Simulation summary

Calculations on rhombohedral YScMg2Au4 in R-3m, no. 166 with r²SCAN yield an electric field gradient Vzz at Y of -1.02 ×10²¹ V/m², an EFG asymmetry (Y) of 0.00, an electric field gradient Vzz at Sc of -0.47 ×10²¹ V/m², an EFG asymmetry (Sc) of 0.00, a magnitude of the Sc quadrupole coupling constant of 2.52 MHz and a highest nuclear quadrupole resonance frequency of scandium of 0.541 MHz.

Calculations on trigonal KTlTcBr6 in P-31c, no. 163 with r2SCAN+rVV10 yield an electric field gradient Vzz at K of 1.13 ×10²¹ V/m², an EFG asymmetry (K) of 0.00, a magnitude of the K quadrupole coupling constant of 1.65 MHz, a highest nuclear quadrupole resonance frequency of potassium of 0.824 MHz, an electric field gradient Vzz at Tl of 4.58 ×10²¹ V/m² and an EFG asymmetry (Tl) of 0.00.